Task: estimate the DFT-r2SCAN result for NdPd₂O₄ (I4₁/a).
Answer: volume of the conventional unit cell 351.1 Å³, number of formula units Z 4 and volume per atom 12.54 Å³

Q: What does DFT-PBEsol give for Mg3Zn2Cd4Se9 (Cm)?
A: The volume of the conventional unit cell is 940.8 Å³ and the number of atoms in the cell is 36.

Q: What does PET-MAD-S 1.6 (machine-learned potential) give for AgSn₅Sb₄ (I4/mmm)?
A: The volume of the conventional unit cell (Z = 2) is 555.0 Å³.

Q: What does DFT-HSE06 give for Sr₂SnO₂S₂ (C2/m)?
A: The volume of the conventional unit cell (14 atoms) is 278.7 Å³ and the volume per atom is 19.91 Å³.

Q: What does SevenNet-0 (machine-learned potential) give for SnGe2SiO8 (C2)?
A: The volume of the conventional unit cell (24 atoms) is 394.1 Å³ and the volume per atom is 16.42 Å³.

Q: What does DFT-r2SCAN give for RbLaMo₂O₈ (P4/nnc)?
A: The volume of the conventional unit cell (24 atoms) is 394.1 Å³.

Task: estimate the HSE06+D3 result for WS₂ (R3m).
Answer: volume of the conventional unit cell (hexagonal axes, 9 atoms) 150.6 Å³

Task: estimate the SevenNet-l3i5 (machine-learned potential) result for MnNb₂Rh₃ (P4/mmm) (remark: not the ground state; doubtful: it relaxed to a cell whose proportions differ from the given one's by over 8%).
Answer: volume of the conventional unit cell (6 atoms) 92.56 Å³

Q: What does DFT-PBEsol give for melilite-type Ba₂MgSi₂O₇?
A: The volume of the conventional unit cell is 361.7 Å³ and the number of atoms in the cell is 24.

Task: estimate the r²SCAN+D3(BJ)-ATM result for MgSc₃Pd₂ (P4/mmm).
Answer: volume of the conventional unit cell (6 atoms) 115.4 Å³

Task: estimate the RPBE result for MnFePdCo (P4mm).
Answer: volume of the conventional unit cell 54.52 Å³ and number of atoms in the cell 4

Task: estimate the MACE-MPA-0 (machine-learned potential) result for TaV₂Mn₃ (P4/mmm).
Answer: volume of the conventional unit cell (Z = 1) 77.04 Å³ and volume per atom 12.84 Å³

Q: What does PET-OMAD-S (machine-learned potential) give for In₃GaP₄ (P-4m2)?
A: The volume of the conventional unit cell is 192.2 Å³ and the number of formula units Z is 1.

Task: estimate the DFT-PBEsol result for ZrPd₅In₄ (P4/mmm).
Answer: volume of the conventional unit cell 174.8 Å³ and number of formula units Z 1

Q: What does SevenNet-l3i5 (machine-learned potential) give for Sc₂Hf₂O₇ (C2/m)?
A: The volume of the conventional unit cell (22 atoms) is 325.7 Å³.

Task: estimate the DFT-PBEsol result for InGaO3 (R-3).
Answer: volume of the conventional unit cell (hexagonal axes, 30 atoms) 335.9 Å³ and volume per atom 11.20 Å³

Q: What does EAM (force field) give for TiMoAl₆ (C2/m) (remark: doubtful: it relaxed to a cell whose proportions differ from the given one's by over 8%)?
A: The volume of the conventional unit cell (Z = 2) is 272.0 Å³.

Q: What does PET-MAD-S 1.6 (machine-learned potential) give for Hg2PbP2 (P-4m2)?
A: The volume of the conventional unit cell (Z = 1) is 118.2 Å³.

Task: estimate the DFT-HSE06 result for ZrSeS (Imma).
Answer: volume of the conventional unit cell 601.2 Å³ and number of formula units Z 8

Q: What does DFT-r2SCAN give for Lu₃ScGe₄ (Cm)?
A: The volume of the conventional unit cell is 328.0 Å³ and the number of formula units Z is 2.

Q: What does DFT-PBEsol give for SiGe (Pmna)?
A: The volume of the conventional unit cell is 171.6 Å³ and the number of formula units Z is 4.

Task: estimate the DFT-HSE06 result for fluorite-type PtAl2 (Fm-3m).
Answer: volume of the conventional unit cell (Z = 4) 205.7 Å³

Q: What does r²SCAN+U give for Mn3V2O8 (I-4)?
A: The volume of the conventional unit cell is 958.6 Å³, the number of atoms in the cell is 78 and the volume per atom is 12.29 Å³.

Q: What does DFT (LDA) give for SnGeSe₄ (P2/m)?
A: The volume of the conventional unit cell is 137.5 Å³ and the number of formula units Z is 1.